r2SCAN gives the (101) surface plane of tetragonal palladium germanide Pd2Ge (I4/mmm) (13.3 Å film) a WF of 4.52 eV.

r2SCAN gives the (120) surface plane of orthorhombic intermetallic Pt10Zn7Ga3 (Pmm2) a WF of 4.97 eV.

r2SCAN gives the (40-3) surface plane of monoclinic cobalt palladium niobium sulfide Co2PdNb4S12 (C2/m) (no spin) a WF of 6.01 eV.

r2SCAN predicts that the (100) surface plane of cubic nickel nitride Ni4N (Pm-3m) (outermost layer 2 Ni, subsurface Ni2N) has a WF of 4.53 eV.

r2SCAN predicts that the (011) surface plane of orthorhombic dysprosium chromium germanide DyCr6Ge6 (Amm2) (outermost layer 2 Ge, subsurface Dy) has a WF of 3.87 eV.

r2SCAN gives the (100) surface plane of orthorhombic intermetallic Ta3WNi2 (Fmm2) (no spin) a WF of 4.34 eV.

optB88-vdW predicts that the (100) surface of NbRu5 (Cmmm) (5.7 Å film) has a WF of 4.56 eV.

r²SCAN+SOC gives the (100) surface of ScPt2Si2 (P4/nmm) (11.6 Å film) a WF of 4.46 eV.